DFT results

## YAlO3 [R-3c]
DFT (PBE) results
cell volume V (hexagonal axes, 30 atoms): 310.8 Å³

## TlScS2 [P63/mmc]
r2SCANh results
cell volume: 185.6 Å³
number of atoms in the cell: 8

## Ca2AuSn [P4/mmm]
r2SCAN meta-GGA results
cell volume V (4 atoms): 103.0 Å³

## Cu3AgIn5 [I-4m2]
PET-OMat-S (machine-learned potential) results
cell volume V: 377.0 Å³
number of atoms in the cell: 18

## V4Mo3 [R-3m]
MACE-MPA-0 (machine-learned potential) results
conventional cell volume (hexagonal axes, 21 atoms): 303.4 Å³
volume per atom: 14.45 Å³

## HfSnO4 [Cm]
DFT (PBEsol) results
unit cell volume: 343.6 Å³
number of formula units Z: 4

## CaYB2S6 [R-3]
DFT (PBEsol) results
unit cell volume (hexagonal axes): 666.2 Å³
number of atoms in the cell: 30
volume per atom: 22.21 Å³

## Sr3La4O9 [R32]
r2SCAN meta-GGA results
volume of the unit cell (hexagonal axes, 48 atoms): 894.9 Å³

## Pb2ScTaS6 [Pmma]
DFT (PBE) results
volume of the conventional unit cell: 462.0 Å³
number of formula units Z: 2
volume per atom: 23.10 Å³

## W2Ru3Ni [P1]
MACE-MPA-0 (machine-learned potential) results
unit-cell volume: 85.54 Å³
number of atoms in the cell: 6
volume per atom: 14.26 Å³

## CsLa2CuSe4 [Cmcm]
DFT (PBE) results
unit-cell volume: 985.9 Å³
number of formula units Z: 4

## tetrataenite (NiFe)
EAM (force field) results
volume of the conventional unit cell: 20.64 Å³
number of formula units Z: 1

## β-Pt2Si
r2SCAN meta-GGA results
cell volume: 131.0 Å³
number of atoms in the cell: 9

## Ba2HfZrS6 [P4mm]
r2SCAN meta-GGA results
unit cell volume: 252.3 Å³
number of formula units Z: 1

## ordered Hg0.8Zn0.2Se0.4Te0.6 [R3m]
DFT (PBEsol) results
volume of the unit cell (hexagonal axes): 926.4 Å³
number of atoms in the cell: 30

## Zr3P [Cmcm]
r2SCAN meta-GGA results
unit cell volume: 320.2 Å³
number of formula units Z: 4

## Mg4RhCu [P4/nbm]
revTPSS results
unit cell volume: 215.0 Å³
number of atoms in the cell: 12

## Co3Cu2AgSb6 [R-3]
r2SCAN+rVV10 results
volume of the unit cell (hexagonal axes): 660.2 Å³
number of formula units Z: 3
volume per atom: 18.34 Å³

## CaInSiH [P3m1]
DFT-LDA results
unit cell volume (Z = 1): 73.81 Å³

## Zr3GeO8 [Amm2]
SevenNet-l3i5 (machine-learned potential) results
conventional cell volume: 278.3 Å³
number of atoms in the cell: 24
volume per atom: 11.60 Å³

## TaNbN2 [P2/m]
LAK results
unit cell volume: 135.7 Å³
number of formula units Z: 3

## GeC3Si12 [Pm]
GFN1-xTB (tight binding) results
unit cell volume (16 atoms): 289.0 Å³
volume per atom: 18.06 Å³

## LuSbO3 [R-3]
MACE-MPA-0 (machine-learned potential) results
conventional cell volume (hexagonal axes): 490.6 Å³
number of formula units Z: 6
volume per atom: 16.35 Å³

## AlAsO4 [I-4]
r2SCAN+rVV10 results
cell volume (Z = 2): 188.9 Å³
volume per atom: 15.74 Å³

## Sc5RhPd3Cu [P4/nmm]
r2SCAN meta-GGA results
cell volume: 350.4 Å³
number of formula units Z: 2

## CdMg4S2Se3 [I-4m2]
r2SCAN meta-GGA results
volume of the unit cell: 503.7 Å³
number of formula units Z: 2

## MnSiF6 [R-3]
r2SCAN+rVV10 results
unit cell volume (hexagonal axes, 24 atoms): 272.6 Å³
volume per atom: 11.36 Å³

## 3R-TaS2
r2SCAN+rVV10 results
unit cell volume (hexagonal axes): 176.8 Å³
number of atoms in the cell: 9

## HgCl2 [R-3m]
rev-vdW-DF2 results
volume of the unit cell (hexagonal axes): 232.7 Å³
number of atoms in the cell: 9

## RbNaAu2Se2 [Amm2]
r2SCAN+rVV10 results
unit-cell volume (12 atoms): 343.6 Å³

## CaSrZr2O6 [P4/mmm]
MACE-MPA-0 (machine-learned potential) results
volume of the unit cell: 145.9 Å³
number of formula units Z: 1

## TaVSe2 [R-3m]
SevenNet-l3i5 (machine-learned potential) results
remark: doubtful: it relaxed to a cell whose proportions differ from the given one's by over 8%
unit-cell volume (hexagonal axes, 12 atoms): 200.2 Å³